Q: What does at 0 K, r2SCAN give for orthorhombic lanthanum orthotantalate?
A: The maximum clamped Pockels coefficient r^S is 14.49 pm/V, the maximum clamped electro-optic figure of merit n³r is 149.2 pm/V and the maximum clamped n³r/ε (ε along the applied field) is 3.60 pm/V.